When amorphous La49Ti23Zr16Sc12 oxide is calculated with r2SCAN+rVV10 (remark: a learned potential made the glass), the phonon entropy at 300 K is 2.62 k_B per atom and the zero-point vibrational energy (ZPVE) is 61.1 meV/atom.